First-principles data

[r2SCAN+D4] W3Te2Br2 [R3]: net magnetic moment = 0.00 μB per formula unit